First-principles data

| Compound | Symmetry | Case | Functional | Remark | Result |
|---|---|---|---|---|---|
| AgMg2GaTe4 | I-42m | Ag on Mg's site, in the growth that favours it most | r2SCAN+rVV10 with HSE06 band edges | - | formation energy with the Fermi level at midgap 0.13 eV |
| trirutile iron tellurate(110) slab | - | - | r2SCAN | - | surface IP 7.09 eV |
| AuPd3 | Cmmm | - | PBEsol | - | density ρ 14.14 g/cc; average nearest-neighbor distance 2.776 angstrom; unit-cell parameter a 5.564 angstrom; b-axis lattice constant 7.849 angstrom; unit-cell edge length c 2.776 angstrom; average distance from the Au site to its 12 nearest neighbors 2.778 angstrom |
| Fe-Ta-W glass (16 at.% Ta and 9 at.% W, balance Fe) | - | - | r2SCAN | a learned potential made the glass | harmonic c_V at 500 K 0.278 kJ/(kg K); harmonic c_V at 600 K 0.280 kJ/(kg K) |
| Hg3AsS4Br | P63mc | - | r2SCAN | - | maximum squared thickness-shear coupling factor 1.6 %; thin-film piezo coefficient e31f (max.) 0.12 C m⁻²; max. energy harvesting FoM 0.15 GPa |
| MnS3O9 | Cc | - | HSE06 | - | high-frequency dielectric constant 2.43; refractive index n 1.56; double refraction 0.087; reflectance in the transparent region below the gap 0.048; optical polarizability 14.7 Å³ per formula unit |
| BaCa3(O2)4 | P2/c | start: r²SCAN | GW (G₀W₀@r2SCAN) | - | calculated energy band gap 5.31 eV |
| CdSbP | C2 | at 300 K | r2SCAN+rVV10 | - | size of cubic forces relative to harmonic forces in per cent for classical thermal motion 19; % of heat-carrying phonon scattering from 4ph processes 10; percentage contribution of tunneling to thermal conductivity 2 |